Calculated properties

We ran r2SCAN meta-GGA on SrPtAu₂In (Imm2, orthorhombic) and found that its width of hyperbolic range is 0.00 eV and its mean interband ε2 from 800 to 2500 nm is 29.

When Pd₃InSb₂ (Cmcm, orthorhombic) is calculated with r2SCAN meta-GGA, the width of hyperbolic range is 0.00 eV and the mean interband ε2 from 800 to 2500 nm is 43.

When Sr₂RuZnN (P4/mmm, tetragonal) is calculated with r2SCAN meta-GGA, the width of hyperbolic range is 0.00 eV and the mean interband ε2 from 800 to 2500 nm is 20.

We ran r2SCAN meta-GGA on CaPd₃Au (Imma, orthorhombic) and found that its width of hyperbolic range is 0.00 eV and its mean interband ε2 from 800 to 2500 nm is 27.

When Pd₃PtBi₂ (Immm, orthorhombic) is calculated with r2SCAN meta-GGA, the width of hyperbolic range is 0.00 eV and the mean interband ε2 from 800 to 2500 nm is 49.

When YPdGa4 (Cmcm) is calculated with r2SCAN meta-GGA, the width of hyperbolic range is 0.00 eV and the mean interband ε2 from 800 to 2500 nm is 47.

When SrAuGa (P6̄m2, hexagonal) is calculated with r2SCAN meta-GGA, the width of hyperbolic range is 0.00 eV and the mean interband ε2 from 800 to 2500 nm is 20.

We ran r2SCAN meta-GGA on Ag₆SF₅ (C2/m, monoclinic) and found that its width of hyperbolic range is 0.26 eV and its mean interband ε2 from 800 to 2500 nm is 2.7.

We ran r2SCAN meta-GGA on LaNi9Ge2 (I41/amd) and found that its width of hyperbolic range is 0.00 eV and its mean interband ε2 from 800 to 2500 nm is 59.

We ran r2SCAN meta-GGA on YNiC₂ (Amm2, orthorhombic) and found that its width of hyperbolic range is 0.68 eV and its mean interband ε2 from 800 to 2500 nm is 6.2.

When Zn₇Al₃ (C2/m, monoclinic) is calculated with r2SCAN meta-GGA, the width of hyperbolic range is 0.00 eV and the mean interband ε2 from 800 to 2500 nm is 19.

When Ca₃Mg₃Zn₈ (Immm, orthorhombic) is calculated with r2SCAN meta-GGA, the width of hyperbolic range is 0.00 eV and the mean interband ε2 from 800 to 2500 nm is 51.

When CaNi2Ge (Pmmn) is calculated with r2SCAN meta-GGA, the width of hyperbolic range is 0.24 eV and the mean interband ε2 from 800 to 2500 nm is 21.

When SrRhIrSn₂ (P4/nmm, tetragonal) is calculated with r2SCAN meta-GGA, the width of hyperbolic range is 0.00 eV and the mean interband ε2 from 800 to 2500 nm is 43.

When YbCuPb (P6₃/mmc, hexagonal) is calculated with r2SCAN meta-GGA, the width of hyperbolic range is 0.00 eV and the mean interband ε2 from 800 to 2500 nm is 27.

We ran r2SCAN meta-GGA on ordered ScMg₂.₅Zn₀.₅ (Amm2, orthorhombic) and found that its width of hyperbolic range is 0.00 eV and its mean interband ε2 from 800 to 2500 nm is 36.

When LaPt₂Ge₂ (P2₁/m, monoclinic) is calculated with r2SCAN meta-GGA, the width of hyperbolic range is 0.00 eV and the mean interband ε2 from 800 to 2500 nm is 35.

When Pd₃Au₅ (Cmmm, orthorhombic) is calculated with r2SCAN meta-GGA, the width of hyperbolic range is 0.00 eV and the mean interband ε2 from 800 to 2500 nm is 20.

We ran r2SCAN meta-GGA on SrNi2Si2N (I4/mmm) and found that its width of hyperbolic range is 0.00 eV and its mean interband ε2 from 800 to 2500 nm is 26.

When Mg₃Au₂Ge (P4/mmm, tetragonal) is calculated with r2SCAN meta-GGA, the width of hyperbolic range is 0.00 eV and the mean interband ε2 from 800 to 2500 nm is 38.

When AuGe (Fddd) is calculated with r2SCAN meta-GGA, the width of hyperbolic range is 0.00 eV and the mean interband ε2 from 800 to 2500 nm is 54.

When Sr2Pd5Ga4 (Fmmm) is calculated with r2SCAN meta-GGA, the width of hyperbolic range is 0.00 eV and the mean interband ε2 from 800 to 2500 nm is 45.

When Ba₂Au₄Ge₅ (Fmmm, orthorhombic) is calculated with r2SCAN meta-GGA, the width of hyperbolic range is 0.00 eV and the mean interband ε2 from 800 to 2500 nm is 45.

We ran r2SCAN meta-GGA on SrCa4Zn5 (P4/mmm) and found that its width of hyperbolic range is 0.00 eV and its mean interband ε2 from 800 to 2500 nm is 16.

When La2Pd3PtZn4 (P-4m2) is calculated with r2SCAN meta-GGA, the width of hyperbolic range is 0.00 eV and the mean interband ε2 from 800 to 2500 nm is 43.

We ran r2SCAN meta-GGA on SrAu2Zn3 (C2/m) and found that its width of hyperbolic range is 0.00 eV and its mean interband ε2 from 800 to 2500 nm is 56.

When La₂Ni₄RhGe₃ (P4̄m2, tetragonal) is calculated with r2SCAN meta-GGA, the width of hyperbolic range is 0.00 eV and the mean interband ε2 from 800 to 2500 nm is 31.

We ran r2SCAN meta-GGA on CaRhZn (Imma, orthorhombic) and found that its width of hyperbolic range is 0.00 eV and its mean interband ε2 from 800 to 2500 nm is 39.

We ran r2SCAN meta-GGA on BaIn₃ (P6₃/mmc, hexagonal) and found that its width of hyperbolic range is 0.00 eV and its mean interband ε2 from 800 to 2500 nm is 36.

When AgInBi (Immm, orthorhombic) is calculated with r²SCAN+rVV10, the width of hyperbolic range is 0.00 eV and the mean interband ε2 from 800 to 2500 nm is 56.

When RhPdBi (P4/nmm, tetragonal) is calculated with r2SCAN meta-GGA, the width of hyperbolic range is 0.05 eV and the mean interband ε2 from 800 to 2500 nm is 40.

We ran r2SCAN meta-GGA on Ca2IrN2 (I4/mmm) and found that its width of hyperbolic range is 0.27 eV and its mean interband ε2 from 800 to 2500 nm is 9.3.